Crystal	Symmetry	Theory	Density of states at the Fermi level with spin-orbit coupling [per eV per atom]
Sc-W-Tc-Os compound ScWTcOs	F-43m, No. 216	r²SCAN	0.18
potassium neptunium hafnium sulfide K4Np3HfS8	R-3m, No. 166	r2SCAN+rVV10	0.17
vanadium tungsten selenide V2WSe6	C2/m, No. 12	r2SCAN+rVV10	0.26
cesium thallium iodide Cs2TlI4	I4/mmm, No. 139	r2SCAN+rVV10	0.14